Ag3PbS4 (space group I-42m) by r2SCAN+rVV10 -> shear elastic modulus 10 GPa, modulus of elasticity 30 GPa
SrTaIr (space group P4/nmm) by r²SCAN -> shear elastic modulus 32.7 GPa, modulus of elasticity 83.0 GPa, Poisson's ratio 0.27, crystal density 9.93 g/cc, modulus of hydrostatic compression 45.4 GPa, universal elastic anisotropy index 1.8
DySbO3 (space group Pnma) by r²SCAN -> shear elastic modulus 54 GPa, modulus of elasticity 140 GPa
ScMnGe (space group P-62m) by r²SCAN -> shear elastic modulus 66.7 GPa, modulus of elasticity 161 GPa, Poisson's ratio 0.21, crystal density 5.53 g/cc, modulus of hydrostatic compression 92.2 GPa, universal elastic anisotropy index 0.24